First-principles data

C impurity in Al₁₂Ga₃₆N₄₈ strained by +1%
functional: HSE (32% exact exchange)
mixing energy with respect to the strain-free binaries: 2 meV per cation